SrAu4ZnAl2 (R-3m) | DFT-r2SCAN | σ_abs/V for a small spherical nanoparticle in water at λ = 400–700 nm 18 μm²/μm³ | σ_abs/V for a small spherical nanoparticle in water at λ = 700–1350 nm 2.5 μm²/μm³
Y6Mg5Ge (Cmmm) | DFT-r2SCAN | σ_abs/V for a small spherical nanoparticle in water at λ = 400–700 nm 18 μm²/μm³ | σ_abs/V for a small spherical nanoparticle in water at λ = 700–1350 nm 5.3 μm²/μm³
La3Ni (Pnma) | DFT-r2SCAN | σ_abs/V for a small spherical nanoparticle in water at λ = 400–700 nm 16 μm²/μm³ | σ_abs/V for a small spherical nanoparticle in water at λ = 700–1350 nm 4.1 μm²/μm³
Zr8C4O3 (C2/m) | DFT-r2SCAN | σ_abs/V for a small spherical nanoparticle in water at λ = 400–700 nm 24 μm²/μm³ | σ_abs/V for a small spherical nanoparticle in water at λ = 700–1350 nm 5.7 μm²/μm³
MgPdSn (F-43m) | DFT-r2SCAN | σ_abs/V for a small spherical nanoparticle in water at λ = 400–700 nm 41 μm²/μm³ | σ_abs/V for a small spherical nanoparticle in water at λ = 700–1350 nm 1.4 μm²/μm³
Ba2Zn2SnSi (P-6m2) | DFT-r2SCAN | σ_abs/V for a small spherical nanoparticle in water at λ = 400–700 nm 14 μm²/μm³ | σ_abs/V for a small spherical nanoparticle in water at λ = 700–1350 nm 4.6 μm²/μm³
BaMgIrZn2 (P4/mmm) | DFT-r2SCAN | σ_abs/V for a small spherical nanoparticle in water at λ = 400–700 nm 15 μm²/μm³ | σ_abs/V for a small spherical nanoparticle in water at λ = 700–1350 nm 16 μm²/μm³
TlMo6S8 (R-3) | DFT-r2SCAN | σ_abs/V for a small spherical nanoparticle in water at λ = 400–700 nm 7.5 μm²/μm³ | σ_abs/V for a small spherical nanoparticle in water at λ = 700–1350 nm 3.7 μm²/μm³
ScTi2TaC4 (I4/mmm) | DFT-r2SCAN | σ_abs/V for a small spherical nanoparticle in water at λ = 400–700 nm 13 μm²/μm³ | σ_abs/V for a small spherical nanoparticle in water at λ = 700–1350 nm 6.2 μm²/μm³
Y3Au4Ge4 (Immm) | DFT-r2SCAN | σ_abs/V for a small spherical nanoparticle in water at λ = 400–700 nm 11 μm²/μm³ | σ_abs/V for a small spherical nanoparticle in water at λ = 700–1350 nm 5.0 μm²/μm³
Sc6SnP2S3 (C2/m) | DFT-r2SCAN | σ_abs/V for a small spherical nanoparticle in water at λ = 400–700 nm 19 μm²/μm³ | σ_abs/V for a small spherical nanoparticle in water at λ = 700–1350 nm 11 μm²/μm³
Hf2Zn (I4/mmm) | DFT-r2SCAN | σ_abs/V for a small spherical nanoparticle in water at λ = 400–700 nm 11 μm²/μm³ | σ_abs/V for a small spherical nanoparticle in water at λ = 700–1350 nm 5.5 μm²/μm³
HfCu2Au2 (R-3m) | DFT-r2SCAN | σ_abs/V for a small spherical nanoparticle in water at λ = 400–700 nm 17 μm²/μm³ | σ_abs/V for a small spherical nanoparticle in water at λ = 700–1350 nm 7.8 μm²/μm³
Sc8CAs3Se4 (R-3m) | DFT-r2SCAN | σ_abs/V for a small spherical nanoparticle in water at λ = 400–700 nm 12 μm²/μm³ | σ_abs/V for a small spherical nanoparticle in water at λ = 700–1350 nm 11 μm²/μm³
La3Pd2Sn4 (C2/m) | DFT-r2SCAN | σ_abs/V for a small spherical nanoparticle in water at λ = 400–700 nm 16 μm²/μm³ | σ_abs/V for a small spherical nanoparticle in water at λ = 700–1350 nm 6.5 μm²/μm³
Sc5AuGa4 (P4/mmm) | DFT-r2SCAN | σ_abs/V for a small spherical nanoparticle in water at λ = 400–700 nm 15 μm²/μm³ | σ_abs/V for a small spherical nanoparticle in water at λ = 700–1350 nm 4.1 μm²/μm³
NiPd (Pmma) | DFT-r2SCAN | σ_abs/V for a small spherical nanoparticle in water at λ = 400–700 nm 16 μm²/μm³ | σ_abs/V for a small spherical nanoparticle in water at λ = 700–1350 nm 3.8 μm²/μm³
full-Heusler Cu2MnSn | DFT-r2SCAN | σ_abs/V for a small spherical nanoparticle in water at λ = 400–700 nm 14 μm²/μm³ | σ_abs/V for a small spherical nanoparticle in water at λ = 700–1350 nm 7.1 μm²/μm³
PbIr2O6 (P-31m) | DFT-r2SCAN | σ_abs/V for a small spherical nanoparticle in water at λ = 400–700 nm 16 μm²/μm³ | σ_abs/V for a small spherical nanoparticle in water at λ = 700–1350 nm 20 μm²/μm³
La2Zn (C2/m) | DFT-r2SCAN | σ_abs/V for a small spherical nanoparticle in water at λ = 400–700 nm 17 μm²/μm³ | σ_abs/V for a small spherical nanoparticle in water at λ = 700–1350 nm 3.6 μm²/μm³
Zr5CSb3 (P6_3/mcm) | DFT-r2SCAN | σ_abs/V for a small spherical nanoparticle in water at λ = 400–700 nm 13 μm²/μm³ | σ_abs/V for a small spherical nanoparticle in water at λ = 700–1350 nm 5.3 μm²/μm³
SrMg6Si2 (P4/mmm) | DFT-r2SCAN | σ_abs/V for a small spherical nanoparticle in water at λ = 400–700 nm 13 μm²/μm³ | σ_abs/V for a small spherical nanoparticle in water at λ = 700–1350 nm 4.9 μm²/μm³
ScMoNi6 (Pmm2) | DFT-r2SCAN | σ_abs/V for a small spherical nanoparticle in water at λ = 400–700 nm 11 μm²/μm³ | σ_abs/V for a small spherical nanoparticle in water at λ = 700–1350 nm 3.3 μm²/μm³
Sc2CuAl (Amm2) | DFT-r2SCAN | σ_abs/V for a small spherical nanoparticle in water at λ = 400–700 nm 25 μm²/μm³ | σ_abs/V for a small spherical nanoparticle in water at λ = 700–1350 nm 5.4 μm²/μm³
NpPo (R-3m) | r²SCAN+rVV10 | σ_abs/V for a small spherical nanoparticle in water at λ = 400–700 nm 19 μm²/μm³ | σ_abs/V for a small spherical nanoparticle in water at λ = 700–1350 nm 10 μm²/μm³
Au3SnBi3 (R-3) | r²SCAN+rVV10 | σ_abs/V for a small spherical nanoparticle in water at λ = 400–700 nm 12 μm²/μm³ | σ_abs/V for a small spherical nanoparticle in water at λ = 700–1350 nm 3.3 μm²/μm³